Simulation summary

compound & space group & functional & remark & result \\
\hline
fergusonite PrNbO₄ & - & PBEsol & - & volume of the unit cell (24 atoms) 320.9 Å³ \\
AlB₃As₄ & No. 187 & PBE+D3(BJ) & - & volume of the unit cell 159.1 Å³; number of formula units Z 1 \\
Sc2BiSbS4 & C2 & r2SCAN & - & volume of the unit cell 388.5 Å³; number of formula units Z 2 \\
GeSi₃ & No. 31 & LDA & - & volume of the unit cell 160.4 Å³; number of atoms in the cell 8 \\
SrMgCdN2 & I4mm & HSE12s & - & volume of the unit cell (10 atoms) 172.9 Å³ \\
NbO & No. 221 & LDA & - & volume of the unit cell (6 atoms) 72.16 Å³ \\
SnGeS₃Se & No. 1 & rSCAN & - & volume of the unit cell (6 atoms) 164.8 Å³ \\
In₂NAs & No. 160 & vdW-DF3-opt1 & - & volume of the unit cell (hexagonal axes) 257.6 Å³; number of atoms in the cell 12 \\
Au₅Sn₂ & No. 15 & r2SCAN & - & volume of the unit cell (28 atoms) 579.3 Å³ \\
Ca₂MgPbGe₂ & No. 115 & SevenNet-l3i5 (machine-learned potential) & - & volume of the unit cell 165.0 Å³; number of formula units Z 1 \\
RaIrPdSe₆ & No. 187 & r2SCAN & doubtful: the cell's symmetry or starting geometry may have kept it from a lower structure & volume of the unit cell (Z = 1) 250.7 Å³; volume per atom 27.85 Å³ \\
Sr₂SnTiO₆ & No. 123 & PBE & - & volume of the unit cell 132.4 Å³; number of formula units Z 1 \\